Simulation summary

When LaAg2SnGe (I4mm) is calculated with PET-OMat-S (machine-learned potential), the average volume per atom is 23.1 A^3/atom.